LaPdAuZn [R3m, No. 160] by DFT-r2SCAN → energy above the convex hull 35 meV atom⁻¹, cohesive energy Ec 3.98 eV atom⁻¹, DOS at EF 0.48 per eV per atom, unrenormalized Sommerfeld coefficient γ0 4.52 mJ/(mol K²), mass density 9.84 g/cc, formation energy per atom including spin-orbit coupling -0.753 eV atom⁻¹
Pt6AgAuB2 [P6/mmm, No. 191] by DFT-r2SCAN → energy above the convex hull 24 meV atom⁻¹, cohesive energy Ec 5.49 eV atom⁻¹, DOS at EF 0.35 per eV per atom, unrenormalized Sommerfeld coefficient γ0 8.2 mJ/(mol K²), mass density 16.95 g/cc, formation energy per atom including spin-orbit coupling -0.182 eV atom⁻¹
WCrRh6 [P-6m2, No. 187] by DFT-r2SCAN → energy above the convex hull 9 meV atom⁻¹, cohesive energy Ec 5.72 eV atom⁻¹, DOS at EF 0.85 per eV per atom, unrenormalized Sommerfeld coefficient γ0 16.08 mJ/(mol K²), mass density 12.82 g/cc, formation energy per atom including spin-orbit coupling -0.204 eV atom⁻¹
CaLaIn6 [P4/mmm] by DFT-r2SCAN → energy above the convex hull 30 meV atom⁻¹, cohesive energy Ec 3.05 eV atom⁻¹, DOS at EF 0.54 per eV per atom, unrenormalized Sommerfeld coefficient γ0 10.24 mJ/(mol K²), mass density 6.83 g/cc